Cd₄Pt₂Sr (P4₂/mnm) was studied in DFT-r2SCAN, where its energy above hull equals 0.0 meV/atom, its cohesive energy equals 3.02 eV/atom, its states at Fermi level equals 0.32 per eV per atom, its unenhanced Sommerfeld coefficient equals 5.25 mJ/(mol K²), its density equals 10.03 g/cm³ and its formation energy with spin-orbit coupling equals -0.505 eV/atom.